First-principles data

We ran DFT-PBE on TiVOs2 [Fm-3m] and found that its atomic volume is 14 Å³ per atom.
We ran optB88-vdW on a 2D slab of C1 I1 Y1 [C2/m] (1L) and found that its cleavage energy is 0.3 J m⁻².
We ran r2SCAN, with polar phonons by Feynman's polaron on Br1 F2 Rb3 [P-3m1] and found that its electron large-polaron effective mass is 1.252 m_0.
When Al9 Nb1 Ta2 [C2/m] is calculated with SevenNet-0 (machine-learned potential) (remark: without LO-TO splitting), the maximum zone-center phonon frequency (no LO-TO splitting) is 332 1/cm.
When the (110) surface of half-Heusler ScPdSb [F-43m] (4.4 Å film) is calculated with DFT-PBEsol, the surface ionization potential (IP) is 4.0 eV.
When AgAl3 [Pm-3m] is calculated with DFT-PBE, the calculated energy gap is 0.0 eV.
We ran DFT-r2SCAN on sphalerite ZnTe (biaxially strained by +1.6% in the (001) plane) and found that its energy relative to the unstrained structure is 3.005 meV/atom and its avg. in-plane stress (+ = tension) is 1.006 GPa.
When GaP, doped with 10^17.3 cm⁻³ Be, grown at 750 °C with anion share 0.45 is calculated with HSE (33% exact exchange) defect energies in mass action, the log₁₀(p/cm⁻³) is 17.26 and the supersaturation expressed as a chemical potential difference is -0.611 eV.